Calculated properties

Calculations on Te1 Th1 (P-6m2) with DFT-r2SCAN yield a density ρ of 9.35 g/cc, a cohesive energy Ec of 5.34 eV per atom and a total density of states (TDOS) at EF of 0.306 per eV per atom. In experiments on Te1 Th1 (CsCl type, Pm-3m), the density is 10.63 g/cm³ (X-ray density).